Task: estimate the r2SCAN result for NiPtSr in P6_3/mmc.
Answer: elastic stiffness C11 179 GPa, elastic stiffness C12 90.4 GPa, elastic stiffness C13 41.9 GPa, elastic stiffness C33 102 GPa and elastic stiffness C44 30.6 GPa

Q: What does r2SCAN give for Al7Hf6 in R-3m?
A: The elastic stiffness C11 is 261 GPa, the elastic stiffness C12 is 51.0 GPa, the elastic stiffness C13 is 65.7 GPa, the elastic stiffness C33 is 237 GPa, the elastic stiffness C44 is 95.4 GPa and the elastic stiffness C14 is -4.1 GPa.

Q: What does r2SCAN give for BaLa2O7Ru in P2_1/c?
A: The elastic stiffness C44 is 47.4 GPa, the elastic stiffness C55 is 59.4 GPa, the elastic stiffness C66 is 56.9 GPa, the elastic stiffness C15 is -10.0 GPa, the elastic stiffness C25 is -8.3 GPa and the elastic stiffness C35 is -15.6 GPa.

Task: estimate the r2SCAN result for BaLi2MgO8P2 in P-3.
Answer: elastic stiffness C11 188 GPa, elastic stiffness C12 58.8 GPa, elastic stiffness C13 54.6 GPa, elastic stiffness C33 144 GPa, elastic stiffness C44 61.3 GPa and elastic stiffness C14 -2.6 GPa

Task: estimate the r2SCAN+rVV10 result for BRbS2 in R-3c.
Answer: elastic stiffness C11 36.1 GPa, elastic stiffness C12 21.2 GPa, elastic stiffness C13 12.8 GPa, elastic stiffness C33 19.6 GPa, elastic stiffness C44 4.0 GPa and elastic stiffness C14 -2.7 GPa

Task: estimate the r2SCAN result for Pd8ZnSb2 in Immm.
Answer: elastic stiffness C44 62.1 GPa, elastic stiffness C55 58.4 GPa and elastic stiffness C66 57.8 GPa

Task: estimate the r2SCAN result for CrLa2O2Se2 in P-1.
Answer: elastic stiffness C11 139 GPa, elastic stiffness C12 39.9 GPa, elastic stiffness C13 52.1 GPa, elastic stiffness C22 169 GPa, elastic stiffness C23 54.1 GPa and elastic stiffness C33 107 GPa

Q: What does r2SCAN give for AlCrS4Zn in Imma?
A: The elastic stiffness C44 is 62.5 GPa, the elastic stiffness C55 is 64.2 GPa and the elastic stiffness C66 is 33.9 GPa.

Q: What does r2SCAN give for Ca4Ge4In3 in C2/m?
A: The elastic stiffness C11 is 76.6 GPa, the elastic stiffness C12 is 35.2 GPa, the elastic stiffness C13 is 31.1 GPa, the elastic stiffness C22 is 88.8 GPa, the elastic stiffness C23 is 32.2 GPa and the elastic stiffness C33 is 83.1 GPa.

Q: What does r2SCAN give for AuCaRh in Imma?
A: The elastic stiffness C11 is 189 GPa, the elastic stiffness C12 is 76.9 GPa, the elastic stiffness C13 is 94.7 GPa, the elastic stiffness C22 is 150 GPa, the elastic stiffness C23 is 102 GPa and the elastic stiffness C33 is 160 GPa.

Task: estimate the r2SCAN result for AlCoFeSi in Pmmm.
Answer: elastic stiffness C11 389 GPa, elastic stiffness C12 135 GPa, elastic stiffness C13 136 GPa, elastic stiffness C22 462 GPa, elastic stiffness C23 114 GPa and elastic stiffness C33 441 GPa

Task: estimate the r2SCAN result for Ga2Ge5La4 in P2/m.
Answer: elastic stiffness C46 -0.9 GPa

Q: What does r2SCAN+U give for CoO6Sc2Ti in R3?
A: The elastic stiffness C11 is 316 GPa, the elastic stiffness C12 is 165 GPa, the elastic stiffness C13 is 109 GPa, the elastic stiffness C33 is 252 GPa, the elastic stiffness C44 is 71.2 GPa and the elastic stiffness C14 is 13.2 GPa.

Q: What does r2SCAN give for F6K2Zr in C2/c?
A: The elastic stiffness C11 is 95.6 GPa, the elastic stiffness C12 is 27.3 GPa, the elastic stiffness C13 is 30.4 GPa, the elastic stiffness C22 is 70.4 GPa, the elastic stiffness C23 is 31.6 GPa and the elastic stiffness C33 is 89.8 GPa.

Task: estimate the r2SCAN result for β-GaNaO2.
Answer: elastic stiffness C11 119 GPa, elastic stiffness C12 86.4 GPa, elastic stiffness C13 38.7 GPa, elastic stiffness C22 139 GPa, elastic stiffness C23 71.2 GPa and elastic stiffness C33 119 GPa

Q: What does r2SCAN give for Y2Pt9Ga in P4/mmm?
A: The elastic stiffness C11 is 264 GPa, the elastic stiffness C12 is 163 GPa, the elastic stiffness C13 is 169 GPa, the elastic stiffness C33 is 271 GPa, the elastic stiffness C44 is 87.3 GPa and the elastic stiffness C66 is 79.1 GPa.

Q: What does r2SCAN+rVV10 give for AgGaSe3Zn in Cm?
A: The elastic stiffness C11 is 109 GPa, the elastic stiffness C12 is 38.5 GPa, the elastic stiffness C13 is 50.1 GPa, the elastic stiffness C22 is 93.4 GPa, the elastic stiffness C23 is 47.2 GPa and the elastic stiffness C33 is 91.7 GPa.

Q: What does r2SCAN give for Hf2Ni in I4/mcm?
A: The elastic stiffness C11 is 187 GPa, the elastic stiffness C12 is 164 GPa, the elastic stiffness C13 is 95.1 GPa, the elastic stiffness C33 is 182 GPa, the elastic stiffness C44 is 24.2 GPa and the elastic stiffness C66 is 17.7 GPa.

Q: What does r2SCAN+U give for CoO12TiV4 in C2?
A: The elastic stiffness C11 is 107 GPa, the elastic stiffness C12 is 56.8 GPa, the elastic stiffness C13 is 31.9 GPa, the elastic stiffness C22 is 109 GPa, the elastic stiffness C23 is 31.1 GPa and the elastic stiffness C33 is 91.5 GPa.

Q: What does r2SCAN+rVV10 give for Nb2SiTe4 in P2/m?
A: The elastic stiffness C44 is 5.2 GPa, the elastic stiffness C55 is 12.7 GPa, the elastic stiffness C66 is 65.3 GPa, the elastic stiffness C15 is -2.4 GPa, the elastic stiffness C25 is 1.9 GPa and the elastic stiffness C35 is -0.4 GPa.

Q: What does r2SCAN give for AuCaGeLa in F-43m?
A: The elastic stiffness C11 is 111 GPa, the elastic stiffness C12 is 37.9 GPa and the elastic stiffness C44 is 24.1 GPa.

Task: estimate the r2SCAN result for BaF5In in C2/c.
Answer: elastic stiffness C46 -9.0 GPa

Task: estimate the r2SCAN result for Y2ZnGa9 in P4/mmm.
Answer: elastic stiffness C11 101 GPa, elastic stiffness C12 60.7 GPa, elastic stiffness C13 51.6 GPa, elastic stiffness C33 95.3 GPa, elastic stiffness C44 47.1 GPa and elastic stiffness C66 33.3 GPa

Q: What does r2SCAN give for Ag2InPtSc4 in R-3m?
A: The elastic stiffness C11 is 148 GPa, the elastic stiffness C12 is 81.0 GPa, the elastic stiffness C13 is 57.3 GPa, the elastic stiffness C33 is 179 GPa, the elastic stiffness C44 is 32.4 GPa and the elastic stiffness C14 is -10.1 GPa.

Q: What does r2SCAN+rVV10 give for Ba2MnP2 in Ibam?
A: The elastic stiffness C44 is 14.6 GPa, the elastic stiffness C55 is 23.7 GPa and the elastic stiffness C66 is 16.9 GPa.

Q: What does r2SCAN+rVV10 give for C26H16N8O2 in P-1?
A: The elastic stiffness C44 is 13.6 GPa, the elastic stiffness C55 is 7.6 GPa, the elastic stiffness C66 is 8.8 GPa, the elastic stiffness C14 is 3.4 GPa, the elastic stiffness C15 is 0.5 GPa and the elastic stiffness C16 is 1.2 GPa.

Q: What does r2SCAN+U give for 3R-AgNiO2 in R-3m?
A: The elastic stiffness C11 is 202 GPa, the elastic stiffness C12 is 109 GPa, the elastic stiffness C13 is 100 GPa, the elastic stiffness C33 is 434 GPa, the elastic stiffness C44 is 12.6 GPa and the elastic stiffness C14 is 7.1 GPa.

Task: estimate the r2SCAN result for CaIn2P2 in P63/mmc.
Answer: elastic stiffness C11 119 GPa, elastic stiffness C12 31.7 GPa, elastic stiffness C13 30.9 GPa, elastic stiffness C33 115 GPa and elastic stiffness C44 34.6 GPa

Task: estimate the r2SCAN result for Ca3O6Pt in R-3.
Answer: elastic stiffness C15 6.6 GPa

Q: What does r2SCAN give for Sc6IrAl5 in Cmmm?
A: The elastic stiffness C44 is 83.5 GPa, the elastic stiffness C55 is 86.6 GPa and the elastic stiffness C66 is 13.4 GPa.

Task: estimate the r2SCAN result for Ca2O6ScTa in P2_1/m.
Answer: elastic stiffness C46 1.8 GPa

Q: What does r2SCAN+rVV10 give for GeRhS3 in P2_1/m?
A: The elastic stiffness C46 is 2.8 GPa.